DFT results

CaF in P4/nmm / r2SCAN+rVV10 / volume of the unit cell 85.44 Å³ / number of formula units Z 2
CuAu(CN)2 in P6/mmm / PBEsol / volume of the unit cell 95.22 Å³ / number of atoms in the cell 6
HfZr2TiReOs3 in P4mm / PBEsol / volume of the unit cell (Z = 1) 131.4 Å³
NiAl6 in R-3m / PBEsol / volume of the unit cell (hexagonal axes) 316.0 Å³ / number of formula units Z 3